{"compound": "BaFeN2", "space_group": "C2/c, No. 15", "method": "r²SCAN", "50 K vibrational entropy [J/(mol K)]": 14.0, "100 K vibrational entropy [J/(mol K)]": 36.4, "200 K vibrational entropy [J/(mol K)]": 74.4, "298 K vibrational entropy [J/(mol K)]": 104.0, "600 K vibrational entropy [J/(mol K)]": 165.6, "1000 K vibrational entropy [J/(mol K)]": 214.8}
{"compound": "VCo2Pt", "space_group": "P4/mmm, No. 123", "method": "r²SCAN", "energy above hull (E_hull) [meV per atom]": 79, "cohesive energy of the solid [eV per atom]": 5.21, "N(E_F) [per eV per atom]": 0.63, "Sommerfeld constant without mass enhancement [mJ/(mol K²)]": 5.96, "density ρ [g/cm^3]": 12.17, "DFT+SOC formation energy [eV per atom]": -0.258}